PtRu3 in Pmmm, #47 (same cell size and shape as PtCu3) was studied in DFT-PBEsol, where its average nearest-neighbour interatomic distance equals 2.550 angstrom and its average distance from the Ru site to its 12 nearest neighbors equals 2.593 angstrom.
face-centered tetragonal In (+1.2% axial strain in the [100] direction) was studied in DFT-PBEsol (remark: doubtful: the k-mesh, or the interpolation on it, may be too coarse), where its average nearest-neighbour interatomic distance equals 3.276 angstrom and its average strain perpendicular to the loading direction equals -0.600 %.